We ran r2SCAN on Sr3MoO6 (C2/m) and found that its ΔHf is -2.84 eV atom⁻¹.